| compound | space group | theory | result |
|---|---|---|---|
| TiMoS4 | P-6m2 | r2SCAN+D3(BJ) | cell volume V (6 atoms) 110.6 Å³ |
| Ni3PtS4 | Fmmm | PET-OMat-S (machine-learned potential) | cell volume 531.7 Å³; number of atoms in the cell 32 |
| SnGeTe2 | Cm, No. 8 | MACE-MPA-0 (machine-learned potential) | unit-cell volume (8 atoms) 247.0 Å³; volume per atom 30.87 Å³ |
| Cu2MoSe4 | I-42m, No. 121 | r2SCAN+rVV10 | unit cell volume 324.8 Å³; number of atoms in the cell 14; volume per atom 23.20 Å³ |
| TaNbSbO7F | Amm2, No. 38 | DFT (PBEsol) | cell volume (22 atoms) 263.8 Å³ |
| Ti4PdAu | Cmmm, No. 65 | HSE06 hybrid DFT | cell volume V (Z = 2) 196.9 Å³ |
| Al4Si3O12 | I-42d, No. 122 | r2SCAN meta-GGA | unit cell volume 710.6 Å³; number of atoms in the cell 76; volume per atom 9.350 Å³ |
| BiGeAsO6 | P312, No. 149 | r2SCAN meta-GGA | unit-cell volume 106.5 Å³; number of formula units Z 1 |
| InSnI3 | C2/m, No. 12 | r2SCAN meta-GGA | cell volume 838.6 Å³; number of atoms in the cell 20 |
| C8H10N16O5 | C2/c, No. 15 | r2SCAN+rVV10 | cell volume V (156 atoms) 1410 Å³ |
| LaNiCd | P-62m, No. 189 | MACE-MPA-0 (machine-learned potential) | volume of the unit cell (9 atoms) 203.3 Å³; volume per atom 22.59 Å³ |
| lithium tetrahydridoborate | F-43m, No. 216 | DFT (PBE) | volume of the conventional unit cell (Z = 4) 201.8 Å³ |